Simulation summary

1. VTiCAs (space group P-3m1): r²SCAN ε_1 at 633 nm -0.03, optical dielectric constant (imaginary part, 633 nm) 19
2. polar orthorhombic ZrO2: AM05 (remark: doubtful: it includes the strain energy of another functional's geometry) structural energy difference relative to the P21/c form 21.55 meV atom⁻¹